We ran GLLB-SC on zinc silicon nitride (ZnSiN₂) [P3m1, #156] (+2% equibiaxial strain in (101̄0)) and found that its me* is 0.25 mₑ.